First-principles data

r²SCAN+rVV10 run on amorphous Ti0.61Hf0.31Pb0.08O1.92 (remark: a learned potential made the glass) finished: isochoric specific heat capacity from harmonic phonons at 500 K = 0.489 J g⁻¹ K⁻¹, isochoric specific heat capacity from harmonic phonons at 600 K = 0.506 J g⁻¹ K⁻¹
r²SCAN+rVV10 run on 83.7SnO2-13.4In2O3-2.9Ga2O3 glass (mol%) (remark: a learned potential made the glass) finished: isochoric specific heat capacity from harmonic phonons at 100 K = 0.158 J g⁻¹ K⁻¹, isochoric specific heat capacity from harmonic phonons at 150 K = 0.235 J g⁻¹ K⁻¹, isochoric specific heat capacity from harmonic phonons at 200 K = 0.295 J g⁻¹ K⁻¹, isochoric specific heat capacity from harmonic phonons at 250 K = 0.340 J g⁻¹ K⁻¹, isochoric specific heat capacity from harmonic phonons at 300 K = 0.373 J g⁻¹ K⁻¹, isochoric specific heat capacity from harmonic phonons at 400 K = 0.416 J g⁻¹ K⁻¹
r²SCAN+rVV10 run on amorphous Ta0.5Zr0.3La0.2O2.15 (remark: a learned potential made the glass) finished: isochoric specific heat capacity from harmonic phonons at 100 K = 0.144 J g⁻¹ K⁻¹, isochoric specific heat capacity from harmonic phonons at 150 K = 0.212 J g⁻¹ K⁻¹, isochoric specific heat capacity from harmonic phonons at 200 K = 0.264 J g⁻¹ K⁻¹, isochoric specific heat capacity from harmonic phonons at 250 K = 0.303 J g⁻¹ K⁻¹, isochoric specific heat capacity from harmonic phonons at 300 K = 0.331 J g⁻¹ K⁻¹, isochoric specific heat capacity from harmonic phonons at 400 K = 0.368 J g⁻¹ K⁻¹
r²SCAN+rVV10 run on amorphous B52H23N15Si10 at 2.345 g/cm³ (remark: a learned potential made the glass) finished: isochoric specific heat capacity from harmonic phonons at 100 K = 0.181 J g⁻¹ K⁻¹, isochoric specific heat capacity from harmonic phonons at 150 K = 0.378 J g⁻¹ K⁻¹, isochoric specific heat capacity from harmonic phonons at 200 K = 0.593 J g⁻¹ K⁻¹, isochoric specific heat capacity from harmonic phonons at 250 K = 0.804 J g⁻¹ K⁻¹, isochoric specific heat capacity from harmonic phonons at 300 K = 0.996 J g⁻¹ K⁻¹, isochoric specific heat capacity from harmonic phonons at 400 K = 1.31 J g⁻¹ K⁻¹
r²SCAN+rVV10 run on amorphous Ge11Se89 (remark: a learned potential made the glass) finished: isochoric specific heat capacity from harmonic phonons at 500 K = 0.313 J g⁻¹ K⁻¹, isochoric specific heat capacity from harmonic phonons at 600 K = 0.314 J g⁻¹ K⁻¹
r²SCAN+rVV10 run on amorphous Ge0.12Si0.15Te0.38Se0.35 (remark: a learned potential made the glass) finished: isochoric specific heat capacity from harmonic phonons at 500 K = 0.273 J g⁻¹ K⁻¹, isochoric specific heat capacity from harmonic phonons at 600 K = 0.275 J g⁻¹ K⁻¹
r²SCAN+rVV10 run on amorphous Zn0.56Ge0.24In0.2O1.34 (remark: a learned potential made the glass) finished: isochoric specific heat capacity from harmonic phonons at 100 K = 0.213 J g⁻¹ K⁻¹, isochoric specific heat capacity from harmonic phonons at 150 K = 0.303 J g⁻¹ K⁻¹, isochoric specific heat capacity from harmonic phonons at 200 K = 0.371 J g⁻¹ K⁻¹, isochoric specific heat capacity from harmonic phonons at 250 K = 0.421 J g⁻¹ K⁻¹, isochoric specific heat capacity from harmonic phonons at 300 K = 0.458 J g⁻¹ K⁻¹, isochoric specific heat capacity from harmonic phonons at 400 K = 0.506 J g⁻¹ K⁻¹
r²SCAN+rVV10 run on amorphous Si0.5B0.22Mg0.18Al0.1O1.66 (remark: a learned potential made the glass) finished: isochoric specific heat capacity from harmonic phonons at 100 K = 0.285 J g⁻¹ K⁻¹, isochoric specific heat capacity from harmonic phonons at 150 K = 0.448 J g⁻¹ K⁻¹, isochoric specific heat capacity from harmonic phonons at 200 K = 0.585 J g⁻¹ K⁻¹, isochoric specific heat capacity from harmonic phonons at 250 K = 0.700 J g⁻¹ K⁻¹, isochoric specific heat capacity from harmonic phonons at 300 K = 0.795 J g⁻¹ K⁻¹, isochoric specific heat capacity from harmonic phonons at 400 K = 0.940 J g⁻¹ K⁻¹
r²SCAN+rVV10 run on amorphous In0.79Sn0.13Ga0.08Ox (remark: a learned potential made the glass) finished: isochoric specific heat capacity from harmonic phonons at 500 K = 0.425 J g⁻¹ K⁻¹, isochoric specific heat capacity from harmonic phonons at 600 K = 0.437 J g⁻¹ K⁻¹